First-principles data

HSE predicts that BaPtInGe$_2$ (No. 107) has a cell volume V (10 atoms) of 234.1 Å³. GGA-PBE predicts that ReOs (No. 62) has a cell volume V of 116.6 Å³ and a number of atoms in the cell of 8.